Computed values

calcium silicon nitride (I-42d) was studied in HSE, where its unit cell volume (16 atoms) equals 191.6 Å³.
marcasite-type OsP2 (Pnnm) was studied in PET-MAD-S 1.6 (machine-learned potential), where its cell volume V equals 88.23 Å³ and its number of formula units Z equals 2.
Ag3Pt (I4/mmm) was studied in HSE, where its volume of the conventional unit cell (8 atoms) equals 134.9 Å³ and its volume per atom equals 16.86 Å³.
CrWP8 (C2) was studied in r²SCAN, where its cell volume equals 313.0 Å³ and its number of atoms in the cell equals 20.
SnCaK2S4 (P2/m) was studied in GGA-PBEsol, where its unit-cell volume (Z = 1) equals 196.9 Å³.
Within r²SCAN, VO2 (C2/c) is found to have a unit cell volume of 283.7 Å³ and a number of atoms in the cell of 24.
Within r²SCAN, BeAg2GeSe4 (I-4) is found to have a unit cell volume (Z = 2) of 368.3 Å³.
Within MACE-MPA-0 (machine-learned potential), AlAuSe2 (P3m1) is found to have a volume of the conventional unit cell of 102.1 Å³, a number of atoms in the cell of 4 and a volume per atom of 25.53 Å³.
Ni4CsAs7 (R-3) was studied in r²SCAN, where its conventional cell volume (hexagonal axes, 108 atoms) equals 2809 Å³.
BaGe3 (I4/mmm) was studied in r2SCAN+rVV10, where its unit cell volume equals 773.4 Å³, its number of formula units Z equals 8 and its volume per atom equals 24.17 Å³.
V3Ru (Immm) was studied in GGA-PBEsol, where its unit cell volume equals 103.3 Å³ and its number of atoms in the cell equals 8.
Within r2SCAN+rVV10, Ba2PF (P3m1) is found to have a unit-cell volume of 130.1 Å³ and a number of formula units Z of 1.
Ca2Sr2IBr7 (Cm) was studied in rVV10, where its cell volume V equals 856.6 Å³, its number of atoms in the cell equals 24 and its volume per atom equals 35.69 Å³.
Within GFN1-xTB (tight binding), In5P3As2 (C2) is found to have a cell volume V of 542.2 Å³ and a number of formula units Z of 2.
Within r2SCANh, LiBaTaSe4 (I222) is found to have a unit cell volume (Z = 2) of 425.9 Å³ and a volume per atom of 30.42 Å³.
Within r²SCAN, AuRhS2O8 (C2/m) is found to have a unit-cell volume of 334.1 Å³ and a number of atoms in the cell of 24.